Compound & Space group & Functional & Result \\
\hline
tetragonal YbB$_{4}$ & P4/mbm & DFT (r2SCAN) & absolute local spin moment on Yb including SOC 0.15 μB \\
orthorhombic YU$_{3}$P$_{4}$ & Cmmm & DFT (r2SCAN) & absolute local spin moment on U including SOC 2.05 μB; total spin moment M$_{spin}$ with spin–orbit coupling (SOC) 7.29 μB per formula unit \\